Calculated properties

[B3LYP] SrGeO3 (Pm-3m, #221): formation energy = -2.3 eV per atom
[HSE06] glassy 80.2SiO2·10.2Ta2O5·6Y2O3·3.6Al2O3 (remark: a learned potential made the glass): calculated band gap (tail states included) = 5.233 eV
[r2SCAN] Nb3GaC (Pm-3m, #221): bulk modulus K = 196 GPa
[r²SCAN+rVV10 with HSE06 band edges] Mg3HgSe4 (Pmn2_1, #31), vanadium atom occupying a magnesium lattice site, 4b (0.25 0.33 0.5), allowed μ_i giving the lowest defect E_form: defect formation energy of the +3 charge state for E_F at the valence band edge = -0.86 eV, defect formation energy of the +2 charge state for E_F at the valence band edge = -0.87 eV, defect formation energy of the +1 charge state for E_F at the valence band edge = -0.49 eV, defect formation energy of the 0 charge state for E_F at the valence band edge = 1.36 eV, defect formation energy of the -1 charge state for E_F at the valence band edge = 4.46 eV, defect formation energy of the -2 charge state for E_F at the valence band edge = 6.56 eV
[r2SCAN] B2 ScCo: bulk modulus K = 101 GPa
[r2SCAN] Sc6P2S (P2_1/c, #14): n(Sc 3d) per atom summed over filled states = 1.9, band center ε_3d − E_F of occupied Sc states = -1.69 eV, n(P 3p) per atom summed over filled states = 4.1, band center ε_3p − E_F of occupied P states = -3.53 eV, n(S 3p) per atom summed over filled states = 4.7, band center ε_3p − E_F of occupied S states = -5.42 eV
[r²SCAN+rVV10] C5H9N2O8Tm (C2221): bulk-to-shear modulus ratio = 3.10, P-wave velocity V_P = 5.16 km s⁻¹, transverse acoustic velocity = 2.45 km s⁻¹, mean acoustic wave velocity = 2.76 km s⁻¹, T_Debye = 382 K, κ_min = 1.2 W/(m·K)
[PBEsol] Mg2Hg2ZnSe5 (Imm2): bulk modulus K = 52 GPa
[r2SCAN] SrPdAu4 (F-43m, #216): plasma energy = 4.46 eV, RMS Fermi velocity = 8.43 ×10⁵ m/s, ρλ = 21.0 ×10⁻¹⁶ Ω m²
[r2SCAN] Cu2HgGeSeS3 (Cm): cell volume per atom = 21 Å3/atom
[HSE06] glassy Hf16.67Si16.67O66.67, tantalum atom occupying a hafnium site (remark: this method failed its lab check; a learned potential made the glass): σ[ε(+1/0)] over sites, level referenced to the VBM = 0.43 eV, σ[ε(0/-1)] over sites, level referenced to the VBM = 0.34 eV, σ[ε(+1/-1)] over sites, level referenced to the VBM = 0.33 eV
[r²SCAN+rVV10] Sr2Pd2TeSeO12 (C2, #5): electron effective mass = 2.44 m₀
[r2SCAN] RuTi2 (I4/mmm, #139) (remark: without LO-TO splitting): maximum zone-center phonon frequency (no LO-TO splitting) = 346 1/cm
[r2SCAN] Ca2NBr (R-3m, #166): highest longitudinal-optic (LO) polar mode frequency = 501 1/cm
[r²SCAN+SOC] Ag7Cu3 (C2/m, #12): electronic DOS in a window of about ±0.2 eV centered on the Fermi energy = 0.260 states/eV per atom
[r2SCAN] Hf3FeCo8 (R3m, #160): DOS(E_F) = 0.65 per eV per atom
[r2SCAN] LaS (P6_3/mmc, #194): net spin moment = 0.0 μB/atom
[r2SCAN] Cr2Rh6Pd (C2/m, #12): net spin moment = 0.3 μB/atom
[r²SCAN with HSE06 band edges] FeSi-type RuGe, gallium atom occupying a germanium lattice site: (0/1−) defect level above the top of the valence band = 0.01 eV, (0/1−) defect level below the bottom of the conduction band = 0.60 eV
[PET-MAD-S 1.6 (machine-learned potential)] SnGe4Se2Te3 (Cm, #8): cell volume per atom = 27 Å3/atom
[r2SCAN] Pd14InBi (P4/mmm, #123): shortest Pd–Pd distance = 2.76 angstrom, Pd–In nearest-neighbor distance = 2.81 angstrom, Pd–Bi nearest-neighbor distance = 2.83 angstrom
[r2SCAN] BaRhZn4 (Pmma, #51): mean net atomic charge of Ba from Bader analysis = 1.16 e, mean net atomic charge of Rh from Bader analysis = -0.95 e, mean net atomic charge of Zn from Bader analysis = -0.05 e
[r2SCAN] BaVO3Cl (Pnma, #62): n(Ba 5p) per atom summed over filled states = 6.0, centroid of the occupied Ba 5p PDOS (E_VBM = 0) = -10.05 eV, n(V 3d) per atom summed over filled states = 2.9, centroid of the occupied V 3d PDOS (E_VBM = 0) = -3.44 eV, n(O 2p) per atom summed over filled states = 4.8, centroid of the occupied O 2p PDOS (E_VBM = 0) = -2.36 eV
[r²SCAN+rVV10] Nd4AsTe3 (C2/m, #12): ρ_calc = 7.02 g/cc, energy relative to the most stable decomposition products = -4 meV/atom, density of states at the Fermi energy = 0.50 per eV per atom
[r²SCAN+rVV10] SnGeS2 (Pmn2_1, #31) (remark: without LO-TO splitting): maximum zone-center phonon frequency (no LO-TO splitting) = 319 1/cm
[r²SCAN+rVV10] C12H22Cl2MgN10O6 (P-1, #2): Mg–O nearest-neighbor distance = 2.06 angstrom, H–Cl nearest-neighbor distance = 2.07 angstrom
[r²SCAN+D3(BJ)] S (P42/mnm): ρ_calc = 2.353 g/cc, average nearest-neighbor distance ⟨d_NN⟩ = 1.885 angstrom, lattice constant a = 5.495 angstrom, mean radius of the first coordination shell around the sulfur site = 1.885 angstrom [experimental value: S (octahedral (orthorhombic), Fddd): density = 2.07 g/cm³ (273 K)]
[r2SCAN] InAl2BN4 (P-42m): cell volume per atom = 10 Å3/atom
[r2SCAN] Mg2HfSn (P4/mmm, #123): absorption cross section per particle volume (C_abs/V) for a small sphere immersed in water, 400 to 700 nm = 15 μm²/μm³, absorption cross section per particle volume (C_abs/V) for a small sphere immersed in water, 700 to 1350 nm = 6.6 μm²/μm³
[r²SCAN with spin–orbit coupling] Fe2Ni8Si (C2/m, #12): magnetic polarization J (spin only) = 1.00 T
[PBEsol+D3] Hg5S2Se3 (Imm2, #44) (remark: without LO-TO splitting): maximum zone-center phonon frequency (no LO-TO splitting) = 301 1/cm
[r2SCAN] Zr2CoRh (Pmn21): Zr–Co nearest-neighbor distance = 2.56 angstrom, Zr–Rh nearest-neighbor distance = 2.61 angstrom